Q: What does r2SCAN give for HfFeIrIn (F4̄3m, No. 216)?
A: The mass density is 14.09 g/cc, the average distance from each atom to its closest neighbor is 2.746 angstrom, the lattice parameter a is 6.343 angstrom and the mean distance between the hafnium site and the 8 closest atoms is 2.746 angstrom.

Task: estimate the r2SCAN+U result for LiMn₂O₃ (C2/m, No. 12).
Answer: mass density 4.74 g/cc, decomposition energy ΔEd (compound minus competing phases) 22 meV per atom and D(EF) 0.24 per eV per atom

Q: What does r2SCAN give for Ir2FeSn (P4/mmm)?
A: The mass density is 15.27 g/cc, the decomposition energy ΔEd (compound minus competing phases) is 195 meV per atom, the cohesive energy is 5.58 eV atom⁻¹ and the D(EF) is 0.12 per eV per atom.

Q: What does a learned potential give for amorphous Ge–Sb–Te–Se (31 at.% Ge, 21 at.% Sb, 21.6 at.% Te and 26.4 at.% Se)?
A: The ρ is 5.251 g/cc, the number density is 32.770 atoms/nm³ and the average number of nearest neighbors per atom is 3.028.

Task: estimate the r2SCAN+rVV10 result for Ga₂SiS₅ (Pc, No. 7).
Answer: mass density 3.16 g/cc, decomposition energy ΔEd (compound minus competing phases) 29 meV per atom and cohesive energy 4.05 eV atom⁻¹

Q: What does r2SCAN+rVV10 give for γ-Si₃N₄ (Fd3̄m, No. 227)?
A: The mass density is 4.05 g/cc, the decomposition energy ΔEd (compound minus competing phases) is 136 meV per atom and the cohesive energy is 6.01 eV atom⁻¹.
Experiment gives Si3N4 (Fd-3m) a density of 3.93 g/cm³ (γ, structural data). Experiment gives Si3N4 (hexagonal) a cohesive energy of 5.93 eV per atom (atomization energy from thermochemical data at 298 K).

Q: What does r2SCAN+rVV10 give for InSiTe₃ (P3̄1m, No. 162)?
A: The mass density is 5.56 g/cc, the decomposition energy ΔEd (compound minus competing phases) is -39 meV per atom and the cohesive energy is 3.27 eV atom⁻¹.

Task: estimate the r2SCAN+rVV10 result for amorphous Ge–Si–Se–S (19 at.% Ge, 22 at.% Si, 45 at.% Se and 14 at.% S) (remark: a learned potential made the glass).
Answer: ρ 3.600 g/cc, modulus of elasticity 18.462 GPa, average number of nearest neighbors per atom 2.780, mean bond distance 2.356 angstrom and formation energy per atom -0.328 eV atom⁻¹

Q: What does r2SCAN+rVV10 give for ZnScInSe4 (P21/c)?
A: The mass density is 4.98 g/cc and the decomposition energy ΔEd (compound minus competing phases) is 13 meV per atom.

Q: What does r2SCAN give for RuW3C2N2 (P3m1)?
A: The mass density is 14.08 g/cc, the average distance from each atom to its closest neighbor is 2.107 angstrom, the lattice parameter a is 2.887 angstrom, the lattice parameter c is 11.52 angstrom and the mean distance between the ruthenium site and the 6 closest atoms is 2.277 angstrom.

Task: estimate the r2SCAN result for La5Ni2 (C2/c).
Answer: mass density 6.61 g/cc, decomposition energy ΔEd (compound minus competing phases) 2 meV per atom, cohesive energy 4.32 eV atom⁻¹ and D(EF) 1.04 per eV per atom

Q: What does r2SCAN+rVV10 give for Bi₂O₂Se (I4/mmm, No. 139)?
A: The mass density is 9.55 g/cc, the decomposition energy ΔEd (compound minus competing phases) is -69 meV per atom and the cohesive energy is 3.78 eV atom⁻¹.